First-principles data

r²SCAN+D3(BJ) predicts that BaSr₂Lu₄O₉ in #146 has a unit cell volume (hexagonal axes) of 739.1 Å³, a number of formula units Z of 3 and a volume per atom of 15.40 Å³. r²SCAN+rVV10 gives Fe₄CoPd₃Al₈ in #139 a unit cell volume (32 atoms) of 411.5 Å³. r²SCAN+rVV10 predicts that C₁₂H₁₁BrN₂O₂S in #2 has a unit cell volume of 611.9 Å³ and a number of atoms in the cell of 58. vdW-DF-cx gives Zr₂TeSe in #26 a unit cell volume of 180.4 Å³ and a number of formula units Z of 2. r²SCAN gives potassium tetrabromopalladate(II) in #139 a unit cell volume (Z = 2) of 477.7 Å³. r²SCAN+SOC gives MoZn₃ in #123 a unit cell volume of 57.17 Å³ and a number of formula units Z of 1. HSE predicts that MnTiSb2 in P-3m1 has a unit cell volume of 88.96 Å³ and a number of atoms in the cell of 4. optB88-vdW gives alpha-Ti in P63/mmc a unit cell volume (2 atoms) of 34.26 Å³. r²SCAN+rVV10 predicts that Ca3MgTe4 in Cmmm has a unit cell volume of 490.2 Å³ and a number of atoms in the cell of 16. PET-OMat-S (machine-learned potential) gives Ba2OsN2 in I4/mmm a unit cell volume of 235.8 Å³ and a number of formula units Z of 2. vdW-DF3-opt2 predicts that B2 LuIr in #221 has a unit cell volume of 37.00 Å³ and a number of atoms in the cell of 2. HSE06+D3(BJ) predicts that C₄O₆ in #14 has a unit cell volume of 238.6 Å³ and a number of atoms in the cell of 20.